DFT results

Crystal	Symmetry	Theory	Magnetization M [μB per atom]
Al3 As2 K1 S2	I4̄m2	r²SCAN+rVV10	0.00
U-Au-Al compound UAu₂Al	Pnma	DFT (r2SCAN)	0.00